Computed values

| formula | space group | theory | result |
|---|---|---|---|
| CaRuO4 | P-1 | r2SCAN | C11 153 GPa; C12 67.6 GPa; C13 58.2 GPa; C22 145 GPa; C23 48.9 GPa; C33 138 GPa |
| LaPd2Bi | P63/mmc | r2SCAN | free-carrier plasma frequency 3.91 eV; rms Fermi velocity ⟨v_F²⟩^(1/2) 5.71 ×10⁵ m/s; bulk resistivity × electron mean free path 19.4 ×10⁻¹⁶ Ω m²; minimum plasma frequency 3.29 eV; maximum plasma frequency 4.19 eV; ρλ product along the best axis 17.3 ×10⁻¹⁶ Ω m² |